First-principles data

GFN1-xTB (tight binding) run on Ga3AlO6 (Cm) finished: unit-cell volume = 222.2 Å³, number of formula units Z = 2
DFT-PBE run on TiZr2HfO8 (I-4) finished: unit-cell volume (24 atoms) = 269.8 Å³